Computed values

[r2SCAN] Sn9Sb6OSe2 (space group P31m, #157): conventional cell volume = 575.5 Å³, number of formula units Z = 1
[WC] La2ScAlO6 (space group C2/m): volume of the unit cell (Z = 2) = 239.1 Å³
[PET-MAD-S 1.6 (machine-learned potential)] AgZnIn (space group P3m1, #156): conventional cell volume (Z = 1) = 56.55 Å³
[r²SCAN+D3(BJ)] Zr2Te3SeCl4 (space group Cm, #8): cell volume V = 560.3 Å³, number of formula units Z = 2, volume per atom = 28.02 Å³
[r²SCAN+rVV10] Zr2TiS3Se3 (space group R3, #146): volume of the conventional unit cell (hexagonal axes, Z = 3) = 622.8 Å³, volume per atom = 23.07 Å³
[PBE+U] EuTiCo11 (space group Imm2, #44): cell volume = 330.5 Å³, number of formula units Z = 2
[HSE06] Sc2TeS (space group R-3m, #166): unit cell volume (hexagonal axes) = 252.1 Å³, number of formula units Z = 3, volume per atom = 21.01 Å³
[PBE+SOC] GaIn3N4 (space group P3m1): unit cell volume = 122.6 Å³, number of atoms in the cell = 8